When NbO24P6Sb3 (R3) is calculated with r2SCAN meta-GGA, the highest LO frequency of the IR-active modes is 1243 cm^-1.

We ran HSE06 hybrid DFT on the (10-10) surface of Zr3Ir2RhAl3 intermetallic (P-62m) (6.1 Å film) (remark: doubtful: it includes the strain energy of another functional's geometry) and found that its surface formation energy is 2.20 J/m2.

When GeOS2Sr (P212121) is calculated with r2SCAN meta-GGA, the rms vibrational amplitude of strontium along a single axis at T = 0 K is 0.048 angstrom, the rms vibrational amplitude of germanium along a single axis at T = 0 K is 0.040 angstrom, the rms vibrational amplitude of oxygen along a single axis at T = 0 K is 0.060 angstrom and the rms vibrational amplitude of sulfur along a single axis at T = 0 K is 0.059 angstrom.

When HfZrN2 (hafnium zirconium nitride) (R-3m) is calculated with r2SCAN meta-GGA, the α²F-weighted log-average phonon energy from r2SCAN is 25.9 meV, the intrinsic London penetration depth is 34 nm, the ξ0 (clean limit, r2SCAN) is 53 nm, the r2SCAN superconducting gap anisotropy on the Fermi surface is 48 % and the λ⟨ω²⟩ (r2SCAN) is 1165 meV².

When YMgRh4Sb2 (yttrium magnesium rhodium antimonide) (R-3m) is calculated with r2SCAN meta-GGA, the EFG Vzz (Sb) is 12.6 ×10²¹ V/m², the EFG asymmetry (Sb) is 0.00, the magnitude of e²qQ/h at the Sb site is 165 MHz and the highest Sb NQR frequency is 49.6 MHz.

When the (001) surface of ZnSn2O5 (zinc tin oxide) (Cmcm) (top layer half a plane of ZnO, then O, from the bulk band edges) is calculated with r2SCAN meta-GGA, the CBM depth below vacuum is 5.47 eV.

When CaYV2O6 (calcium yttrium vanadium oxide) (P21) is calculated with r²SCAN+U, the hole mass along the b-axis is 3.0 m_e and the m*h,a is 7.0 m_e.

When the (001) surface of ErCoSi (erbium cobalt silicide) (Pnma) (top layer Er, then Si) is calculated with r2SCAN meta-GGA, the surface formation energy is 1.86 J/m2.